YCu$_4$Al$_2$ [I4/mmm, tetragonal] / r²SCAN (remark: the crystal is unstable) / energy liberated by reaction with solid Al 1.10 eV per Al atom